Calculated properties

C<sub>7</sub>H<sub>6</sub>MnN<sub>4</sub>O<sub>2</sub> (P2<sub>1</sub>/c, No. 14) was studied in r2SCAN+rVV10, where its effective mass m<sub>n</sub>* for electrons 2° away from the a axis equals 1.9 m_e, its m<sub>e</sub>* (2° from c*) equals 3.6 m_e and its electron mass parallel to the b-axis equals 20 m_e.
C<sub>23</sub>H<sub>32</sub>N<sub>4</sub> (P1, No. 1) was studied in r2SCAN+rVV10, where its electron effective mass at 11° from the c axis equals 8.7 m_e, its electron effective mass at 12° from the normal to the bc plane equals 28 m_e and its m<sub>e</sub>* at 11° from the (010) plane normal equals 42 m_e.
CeTeO5 (C2/c) was studied in r2SCAN, where its electron effective mass along c equals 8.3 m_e and its electron mass parallel to the b-axis equals 14 m_e.
Within r2SCAN, Rb<sub>5</sub>Hf<sub>2</sub>F<sub>13</sub> (C2/m, No. 12) is found to have an effective mass m<sub>n</sub>* for electrons 9° away from the a axis of 0.58 m_e, a m<sub>e</sub>* (9° from c*) of 0.59 m_e and an electron mass parallel to the b-axis of 0.61 m_e.
B<sub>3</sub>N<sub>3</sub>H<sub>3</sub>Br<sub>3</sub> (Pnma, No. 62) was studied in r2SCAN+rVV10, where its electron effective mass along c equals 0.85 m_e, its electron effective mass m<sub>e</sub>* along the a direction equals 1.5 m_e and its electron mass parallel to the b-axis equals 32 m_e.
Within r2SCAN, Ag(AsF<sub>6</sub>)F (Pnma, No. 62) is found to have an electron effective mass m<sub>e</sub>* along the a direction of 0.81 m_e, an electron mass parallel to the b-axis of 4.2 m_e and an electron effective mass along c of 13 m_e.
Within r2SCAN+U, Fe<sub>2</sub>AlO<sub>4</sub> (P4<sub>1</sub>22, No. 91) is found to have an effective mass of electrons in the (001) plane of 19 m_e and an electron effective mass along c of 4.7 m_e.
KNa4CuO2Te (P4/mmm) was studied in r2SCAN, where its effective mass of electrons in the (001) plane equals 1.5 m_e and its electron effective mass along c equals 0.47 m_e.
Within r2SCAN+U, LaCoB<sub>3</sub>O<sub>7</sub> (Cmme, No. 67) is found to have an electron mass parallel to the b-axis of 4.1 m_e, an electron effective mass along c of 4.6 m_e and an electron effective mass m<sub>e</sub>* along the a direction of 5.8 m_e.
Within r2SCAN+rVV10, RbNaCd3S4 (Cm) is found to have a m<sub>e</sub>* (22° from c*) of 0.22 m_e, an electron mass parallel to the b-axis of 0.24 m_e and an electron m* at 3° relative to [10−1] of 0.29 m_e.
Li<sub>2</sub>InGaSe<sub>4</sub> (I-4, No. 82) was studied in r2SCAN+rVV10, where its effective mass of electrons in the (001) plane equals 0.27 m_e and its electron effective mass along c equals 0.29 m_e.
GaCrF5 (C2/c) was studied in r2SCAN+U, where its electron effective mass at 19° from the c axis equals 1.4 m_e, its electron mass parallel to the b-axis equals 1.5 m_e and its electron effective mass at 19° from the normal to the bc plane equals 1.6 m_e.